{"compound": "K₂PrSbS₄", "space_group": "Cm", "method": "r²SCAN+rVV10", "remark": "4f moments left out", "magnetic moment per atom [μB per atom]": 0.00}
{"compound": "C4H6O3S2", "space_group": "P21/c", "method": "r²SCAN+rVV10", "CBM effective mass [mₑ]": 16.00}
{"compound": "Sc₄Sb₂AsS", "space_group": "P2/m", "method": "r2SCAN meta-GGA", "Sc 3d partial density of states at the Fermi level per eV per Sc atom": 0.48, "Sb 5s partial density of states at the Fermi level per eV per Sb atom": 0.002, "Sb 5p partial density of states at the Fermi level per eV per Sb atom": 0.097, "As 4s partial density of states at the Fermi level per eV per As atom": 0.003, "As 4p partial density of states at the Fermi level per eV per As atom": 0.056, "S 3p partial density of states at the Fermi level per eV per S atom": 0.039}
{"compound": "GeBi₂S₄", "space_group": "R3̄m", "system": "at 1.5 GPa", "method": "rVV10", "cell volume per atom [Å^3/atom]": 24.4}
{"compound": "CaPtZn4", "space_group": "F-43m", "method": "r2SCAN meta-GGA", "hull distance [meV/atom]": 37, "cohesive energy [eV/atom]": 2.74, "mass density [g/cm^3]": 8.85, "spin-orbit-corrected formation energy per atom [eV/atom]": -0.453}
{"compound": "Cu₈Ag", "space_group": "I4/mmm", "method": "r2SCAN meta-GGA", "average atomic basin volume of copper from Bader analysis [Å3]": 11.7, "average atomic basin volume of silver from Bader analysis [Å3]": 15.4}
{"compound": "La3BiO2", "space_group": "I4/mmm", "method": "r2SCAN meta-GGA", "unscreened free-carrier plasma energy ħω_p [eV]": 3.51, "minimum unscreened ħω_p over polarizations [eV]": 2.42, "position of the lowest plasmon resonance [eV]": 13.03, "solar absorptivity of the opaque material [%]": 58, "luminous transmittance of a 10 nm thick film [%]": 59, "width of the photon-energy range with hyperbolic dispersion [eV]": 0.00}
{"compound": "Ti₂CrB₆", "space_group": "P6/mmm", "method": "r2SCAN meta-GGA", "imaginary dielectric function ε_2 (interband only) at 0.5 eV": 61, "imaginary dielectric function ε_2 (interband only) at 0.75 eV": 48, "imaginary dielectric function ε_2 (interband only) at 1 eV": 33, "imaginary dielectric function ε_2 (interband only) at 1.25 eV": 31, "imaginary dielectric function ε_2 (interband only) at 1.5 eV": 34, "imaginary dielectric function ε_2 (interband only) at 2 eV": 20}
{"compound": "Ca₂MgNi₉", "space_group": "R3̄m", "method": "r²SCAN with spin–orbit coupling", "magnetic hardness parameter κ": 2.60, "theoretical (BH)_max [kJ/m³]": 11, "μ₀M_spin [T]": 0.24}
{"compound": "Hf₂TaPt₉", "space_group": "P4/mmm", "method": "r2SCAN meta-GGA", "formation energy per atom [eV/atom]": -0.95}
{"compound": "Pbam Ca2SnO4(111) on I4/mcm AgAuF4(101)", "method": "r²SCAN+rVV10 with HSE06 band edges", "valence band offset E_v(film) − E_v(substrate) [eV]": 0.788, "conduction band offset E_c(film) − E_c(substrate) [eV]": 2.96}
{"compound": "R-3m Bi3Se4(0001) on Fm-3m Cu(100), fit 3", "method": "r²SCAN+rVV10", "work of separation [J/m2]": 1.52, "d_min (film–substrate) [Å]": 2.32, "work function of the film minus that of the substrate [eV]": -0.0300}
{"compound": "Sr₂AuZnSn₂", "space_group": "P6̄m2", "method": "r2SCAN meta-GGA", "modulus of the zinc nuclear quadrupole coupling e²Qq/h [MHz]": 24.9, "frequency of the uppermost Zn NQR line [MHz]": 7.46}
{"compound": "P-4m2 Si3Ge(112) [diamond structure (110)] on P-4m2 CdZnTe2(100) [zincblende (110)]", "method": "r²SCAN+rVV10 with HSE06 band edges", "valence band offset E_v(film) − E_v(substrate) [eV]": 0.73, "conduction band offset E_c(film) − E_c(substrate) [eV]": 0.02}
{"compound": "Ti2Cu3", "space_group": "P4/nmm", "method": "DFT-LDA", "magnetic moment per atom [μB per atom]": 0.04}
{"compound": "C₁₂H₉Cl₄NO₂", "space_group": "P1̄", "method": "r²SCAN+rVV10", "density-of-states mass of conduction electrons [mₑ]": 9.2, "N_C (300 K) [cm^-3]": 7e+20, "ΔE to next CB [eV]": 0.06, "m_h* [mₑ]": 4.4, "effective hole mass for density of states calculations [mₑ]": 4.4, "effective valence band density of states (300 K) [cm^-3]": 2.3e+20}
{"compound": "Nb₆WSi", "space_group": "Pm3̄", "system": "on the lattice of V6WSi", "method": "SevenNet-0 (machine-learned potential)", "G_VRH [GPa]": 121.7, "E_Hill [GPa]": 340.5, "stiffness matrix element C11 [GPa]": 835.8, "stiffness matrix element C12 [GPa]": 427.4, "stiffness matrix element C44 [GPa]": 84.87, "Poisson's ratio ν_H in the Hill approximation": 0.399}
{"compound": "Hf₂ZrTi₆CN₂", "space_group": "Cm", "method": "AM05", "cell volume per atom [Å^3/atom]": 14.8}
{"compound": "Rb₃MgCd₂F₉", "space_group": "P3̄m1", "method": "r2SCAN meta-GGA", "d_NN(Mg–F) [Å]": 2.00, "d_NN(Cd–F) [Å]": 2.21, "d_NN(Rb–F) [Å]": 3.01}
{"compound": "Sc₆AgAu₅", "space_group": "Cmmm", "method": "r2SCAN meta-GGA", "average QTAIM charge of Sc [e]": 1.64, "average QTAIM charge of Ag [e]": -1.10, "average QTAIM charge of Au [e]": -1.75}
{"compound": "AgInSnS₄(211)", "space_group": "Imma", "method": "r2SCAN meta-GGA", "surface energy σ [J/m2]": 0.46}
{"compound": "crystalline NbRu electrode on a-HfO₂", "method": "r²SCAN with HSE06 band edges", "remark": "a learned potential made the glass; doubtful", "p-type Schottky barrier [eV]": 3.92}
{"compound": "BiInSe3", "space_group": "R3m", "method": "r2SCAN meta-GGA", "rms deviation of selenium atoms from their equilibrium positions along one axis at 0 K [pm]": 4.6, "rms deviation of selenium atoms from their equilibrium positions along one axis at 300 K [pm]": 12.3, "rms deviation of indium atoms from their equilibrium positions along one axis at 0 K [pm]": 4.5, "rms deviation of indium atoms from their equilibrium positions along one axis at 300 K [pm]": 13.6, "rms deviation of bismuth atoms from their equilibrium positions along one axis at 0 K [pm]": 3.7, "rms deviation of bismuth atoms from their equilibrium positions along one axis at 300 K [pm]": 12.4}
{"compound": "WO₂", "space_group": "P4₂/mnm", "method": "r²SCAN+U", "linear strain along a (%) per 1% increase in volume": 0.41, "linear strain along c (%) per 1% increase in volume": 0.18}
{"compound": "AlBNP", "space_group": "P3m1", "method": "r2SCAN meta-GGA", "minimum optical phonon frequency ω_min at the Γ point (imaginary modes negative) [cm^-1]": 193.4, "κ_l,avg (300 K) [W/mK]": 207.4, "κ_L perpendicular to c at 300 K [W/mK]": 242.5, "lattice contribution to the c-axis thermal conductivity at 300 K [W/mK]": 137.4, "average κ_L at 300 K (isotopically pure) [W/mK]": 212.8}
{"compound": "TaCoAl", "space_group": "P-62m", "method": "r2SCAN meta-GGA", "color coordinate L*": 79, "CIELAB a* (+ red, − green)": 1, "b* (CIELAB color)": 0.00, "C*_ab": 1}
{"compound": "α-Bi₂O₂(SeO₃)", "space_group": "Aem2", "system": "Bi-site Pb (Pb_Bi), site 4c at 0.38 0.25 0.47, in the growth that favours it most", "method": "r²SCAN+rVV10 with HSE06 band edges", "remark": "further charges may be stable", "formation energy at the VBM for charge state -1 [eV]": 1.99}
{"compound": "HfTi₂Rh", "space_group": "P4/mmm", "method": "r2SCAN meta-GGA", "Hf 5d partial density of states at the Fermi level per eV per Hf atom": 0.53, "Ti 3d partial density of states at the Fermi level per eV per Ti atom": 1.31, "Rh 4d partial density of states at the Fermi level per eV per Rh atom": 0.66}
{"compound": "Sc₆Ag₂CO", "space_group": "Fm3̄m", "method": "r2SCAN meta-GGA", "unscreened free-carrier plasma energy ħω_p [eV]": 2.20, "position of the lowest plasmon resonance [eV]": 5.21, "solar absorptivity of the opaque material [%]": 55, "luminous transmittance of a 10 nm thick film [%]": 30, "average interband ε₂ between 800 and 2500 nm": 16}
{"compound": "tetragonal PrOBr (001)/sulvanite-type Cu₃TaTe₄ (100) heterostructure", "method": "r²SCAN+rVV10 with HSE06 band edges", "remark": "4f levels left out", "valence band offset E_v(film) − E_v(substrate) [eV]": -2.75, "conduction band offset E_c(film) − E_c(substrate) [eV]": 1.00}
{"compound": "fcc Au (110) on a β-PbF₂ (110) substrate", "method": "r²SCAN+rVV10", "remark": "this method failed a lab check: work of separation", "work of separation [J/m2]": 0.647}
{"compound": "AuRhSe₄", "space_group": "P2/m", "method": "r2SCAN meta-GGA", "color coordinate L*": 76, "CIELAB a* (+ red, − green)": -1, "b* (CIELAB color)": 2, "C*_ab": 2}